Calculated properties

crystal & symmetry & functional & remark & result \\
\hline
tetragonal Co2NiAg & I4/mmm, No. 139 & DFT-PBEsol & - & conventional cell volume (Z = 2) 95.80 Å³ \\
tetragonal Ag2TeBr4I2 & I4/m, No. 87 & DFT-PBEsol & - & conventional cell volume (18 atoms) 610.2 Å³ \\
tetragonal NbV5Mo2 & I4/mmm, No. 139 & DFT-r2SCAN & - & conventional cell volume 231.7 Å³; number of formula units Z 2 \\
orthorhombic Hf2TiMoN2 & Amm2, No. 38 & r2SCAN+D3(BJ)-ATM+SOC & - & conventional cell volume (12 atoms) 163.3 Å³ \\
CsScS2O8 & P-3m1 & DFT-PBEsol & - & conventional cell volume (Z = 1) 203.1 Å³ \\
MgTiFe4 & F-43m & DFT-PBEsol & doubtful & conventional cell volume 297.1 Å³; number of formula units Z 4 \\
orthorhombic Sc2Se3 & Pnma, No. 62 & r2SCAN+rVV10 & - & conventional cell volume 421.8 Å³; number of atoms in the cell 20 \\
In4AsBi3 & Pmm2 & SevenNet-l3i5 (machine-learned potential) & - & conventional cell volume 299.2 Å³; number of formula units Z 1 \\
CuAu-ordered Ga2AsP & - & PET-OMAD-S (machine-learned potential) & - & conventional cell volume 85.48 Å³; number of formula units Z 1; volume per atom 21.37 Å³ \\
monoclinic Ta4Nb2O15 & Cm, No. 8 & MACE-MPA-0 (machine-learned potential) & - & conventional cell volume 561.5 Å³; number of formula units Z 2 \\
trigonal SnSi3 & P3m1, No. 156 & DFT (LDA) & - & conventional cell volume 91.10 Å³; number of formula units Z 1 \\
tetragonal CaSr2InO & P4/mmm, No. 123 & DFT-HSE06 & - & conventional cell volume (5 atoms) 133.6 Å³ \\
tetragonal Ba3Ca & P4/mmm, No. 123 & r2SCAN+SOC & - & conventional cell volume 238.3 Å³; number of formula units Z 1 \\
cubic Ho4IrIn & F-43m, No. 216 & DFT-r2SCAN & - & conventional cell volume (96 atoms) 2476 Å³ \\
orthorhombic CrB4 & Pnnm, No. 58 & HISS & - & conventional cell volume (Z = 2) 70.67 Å³ \\
monoclinic CaMn2Ni & C2/m, No. 12 & DFT-PBE & - & conventional cell volume (Z = 6) 404.9 Å³ \\